Simulation summary

| compound | space group | system | method | result |
|---|---|---|---|---|
| SrGa$_2$O$_4$ (strontium gallate) | No. 40 | (100)-oriented surface, outermost layer GaO, subsurface O and, on the other side, outermost layer SrO, subsurface GaO | r²SCAN | mean surface energy 1.01 J/m²; filled surface states above valence top 1.09 eV; mean tensile surface stress averaged over directions -0.1 N/m |
| (311) InCr$_2$Se$_4$ surface | No. 227 | outermost layer Cr (out of 3 Cr), subsurface 2 Se and, on the other side, outermost layer Se, subsurface Se, In, 2 Cr (out of 3 Cr) and In | r²SCAN | mean surface energy 0.47 J/m²; mean tensile surface stress averaged over directions 1.2 N/m |
| Sc2TeS | R3m | (01-12) surface, ending in Te over Sc and, on the other side, ending in Sc over S, Sc and Te | r²SCAN | mean surface energy 0.83 J/m²; mean tensile surface stress averaged over directions 0.3 N/m |
| (010) orthorhombic DyBCO surface | - | outermost layer Cu$_3$O$_4$, subsurface Ba$_2$DyO$_3$ and, on the other side, outermost layer Ba$_2$DyO$_3$, subsurface Cu$_3$O$_4$ | r²SCAN | mean surface energy 1.14 J/m²; mean tensile surface stress averaged over directions 2.5 N/m |
| CuO (cupric oxide) | No. 131 | (201)-oriented surface, outermost layer Cu, subsurface O and, on the other side, outermost layer O, subsurface Cu | r²SCAN | mean surface energy 1.07 J/m²; mean tensile surface stress averaged over directions 2.0 N/m |
| (001) MnCo$_6$Al$_5$ surface | No. 65 | outermost layer MnAl$_2$, subsurface 3 Co and, on the other side, outermost layer 3 Co, subsurface 3 Al | r²SCAN | mean surface energy 2.47 J/m²; mean tensile surface stress averaged over directions 3.0 N/m |
| (111) B2 RuGa surface | - | outermost layer Ga, subsurface Ru and, on the other side, outermost layer Ru, subsurface Ga | r²SCAN | mean surface energy 2.47 J/m²; mean tensile surface stress averaged over directions 1.8 N/m |
| SrTiO$_3$ (strontium titanate) | No. 74 | (011)-oriented surface, outermost layer O, subsurface Ti and, on the other side, outermost layer SrO$_2$, subsurface Ti | r²SCAN | mean surface energy 1.63 J/m²; mean tensile surface stress averaged over directions -0.3 N/m |
| (110) SrLaPd$_4$ surface | No. 216 | outermost layer SrLaPd$_2$, subsurface 2 Pd and, on the other side, outermost layer 2 Pd, subsurface SrLaPd$_2$ | r²SCAN | mean surface energy 1.15 J/m²; mean tensile surface stress averaged over directions 1.1 N/m |
| (101) Hf$_2$Pt$_3$ surface | No. 139 | outermost layer Pt, subsurface Pt and Hf and, on the other side, outermost layer Pt, subsurface Hf | r²SCAN | mean surface energy 2.32 J/m²; mean tensile surface stress averaged over directions 1.2 N/m |
| (11$\bar{2}$1) YbPdSn surface | No. 189 | outermost layer 2 Pd, subsurface 2 Yb and, on the other side, outermost layer PdSn, subsurface Yb | r²SCAN | mean surface energy 0.94 J/m²; mean tensile surface stress averaged over directions 1.1 N/m |
| LaMnCuGe2 | I-4m2 | (101) surface, ending in half a plane of La over Mn and, on the other side, ending in half a plane of La over Cu | r²SCAN | mean surface energy 1.39 J/m²; mean tensile surface stress averaged over directions 0.8 N/m |
| (111) ZrZn surface | No. 221 | outermost layer Zr, subsurface Zn and, on the other side, outermost layer Zn, subsurface Zr | r²SCAN | mean surface energy 1.98 J/m²; mean tensile surface stress averaged over directions 1.1 N/m |
| Y2Ru3Ir | P63/mmc | (0001) surface, ending in Ir over Y and, on the other side, ending in Y over 3 Ru | r²SCAN | mean surface energy 2.06 J/m²; mean tensile surface stress averaged over directions 2.9 N/m |
| (112) Ni$_4$FeS$_4$ surface | No. 121 | outermost layer Fe, subsurface 4 S and, on the other side, outermost layer 4 Ni, subsurface 4 S | r²SCAN | mean surface energy 0.59 J/m²; mean tensile surface stress averaged over directions -0.1 N/m |
| C12H8Ca2O6 | P21/c | (011) surface, ending in HO (out of CHO) over H (out of CH), Ca, O, HO, H and O and, on the other side, ending in HO over H, CH, C (out of CH), C (out of CHO) and H2O | r2SCAN+rVV10 | mean surface energy 0.41 J/m²; filled surface states above valence top 0.34 eV; mean tensile surface stress averaged over directions 0.0 N/m |
| (001) La$_2$AuGaAl$_6$ surface | No. 99 | outermost layer half a plane of La, subsurface Ga and, on the other side, outermost layer half a plane of La, subsurface Al | r²SCAN | mean surface energy 1.21 J/m²; mean tensile surface stress averaged over directions 0.7 N/m |
| (110) Ag$_2$In$_2$TeSe$_3$ surface | No. 5 | outermost layer Te, subsurface In and, on the other side, outermost layer Ag, subsurface Se | r2SCAN+rVV10 | mean surface energy 0.44 J/m²; mean tensile surface stress averaged over directions 0.3 N/m |
| (100) NbFeP surface | No. 62 | outermost layer half a plane of Nb, subsurface Nb and, on the other side, outermost layer half a plane of Nb, subsurface Fe | r²SCAN | mean surface energy 3.09 J/m²; mean tensile surface stress averaged over directions 0.9 N/m |
| (0001) Sc$_3$IrGa$_3$Si$_2$ surface | No. 189 | outermost layer Sc$_3$Ir, subsurface Ga$_3$Si$_2$ and, on the other side, outermost layer Ga$_3$Si$_2$, subsurface Sc$_3$Ir | r²SCAN | mean surface energy 2.08 J/m²; mean tensile surface stress averaged over directions 1.8 N/m |
| (11$\bar{2}$3) Ni2In-type Cu$_2$In surface | - | outermost layer Cu, subsurface CuIn and, on the other side, outermost layer CuIn, subsurface Cu | r²SCAN | mean surface energy 0.88 J/m²; mean tensile surface stress averaged over directions 2.4 N/m |
| (211) LuCu$_2$O$_4$ surface | No. 88 | outermost layer LuO$_2$, subsurface Cu$_3$O$_2$ and, on the other side, outermost layer O, subsurface Cu | r²SCAN | mean surface energy 1.44 J/m²; mean tensile surface stress averaged over directions 2.2 N/m |
| Ba7SrTi8O24 | I4mm | (100) surface, ending in Ba7SrO8 over Ti8O16 and, on the other side, ending in Ti8O16 over Ba7SrO8 | r²SCAN | mean surface energy 1.14 J/m²; filled surface states above valence top 0.81 eV; mean tensile surface stress averaged over directions 2.0 N/m |
| (101) BaCu$_6$As$_2$ surface | No. 123 | outermost layer half a plane of As, subsurface Cu | r²SCAN | mean surface energy 0.99 J/m²; mean tensile surface stress averaged over directions 0.9 N/m |
| ScTi5N4 | C2/m | (100) surface, ending in Ti over TiN and, on the other side, ending in ScTiN2 over Ti | r²SCAN | mean surface energy 1.70 J/m²; mean tensile surface stress averaged over directions 3.5 N/m |
| (100) Ca$_2$MgIr$_4$Ge$_3$ surface | No. 115 | outermost layer CaMgIr$_2$Ge, subsurface CaIr$_2$Ge$_2$ and, on the other side, outermost layer CaIr$_2$Ge$_2$, subsurface CaMgIr$_2$Ge | r²SCAN | mean surface energy 1.43 J/m²; mean tensile surface stress averaged over directions 1.5 N/m |
| Cs2LiVO4 | Cmc21 | (041) surface, ending in Cs over CsO, O and V and, on the other side, ending in Cs over O, CsLi, 2 O, Li and V | r²SCAN | mean surface energy 0.29 J/m²; filled surface states above valence top 0.32 eV; mean tensile surface stress averaged over directions 0.3 N/m |
| Ag3SbF12 | P-1 | (001) surface, ending in F over 2 F and, on the other side, ending in F over F and F | r²SCAN | mean surface energy 0.29 J/m²; mean tensile surface stress averaged over directions 0.4 N/m |
| (001) Ca$_5$Zn$_2$In surface | No. 140 | outermost layer CaZn$_2$, subsurface 2 Ca and, on the other side, outermost layer 2 Ca, subsurface In | r²SCAN | mean surface energy 0.70 J/m²; mean tensile surface stress averaged over directions 0.6 N/m |
| W4O10(PO4) | P212121 | (010) surface, ending in WO5 (out of W3O9) over W2O10P2 and, on the other side, ending in W2O4 (out of W3O9) over W3O9 and W2O10P2 | r²SCAN | mean surface energy 1.87 J/m²; mean tensile surface stress averaged over directions -1.4 N/m |
| (001) Mn$_2$Au$_5$ surface | No. 12 | outermost layer Au, subsurface Au, Mn, Au, Au and Mn and, on the other side, outermost layer Au, subsurface Mn | r²SCAN | mean surface energy 1.34 J/m²; mean tensile surface stress averaged over directions 1.7 N/m |
| (101) LuTiSi surface | No. 129 | outermost layer Lu, subsurface Lu and, on the other side, outermost layer Ti, subsurface 2 Si | r²SCAN | mean surface energy 1.94 J/m²; mean tensile surface stress averaged over directions 0.6 N/m |